Computed values

compound  space group  functional  unit cell volume [Å³]  number of formula units Z  volume per atom [Å³]
Nb2 S8 W1 Zr1  P3m1, #156  HSE06+D3(BJ)  222.2  1  18.52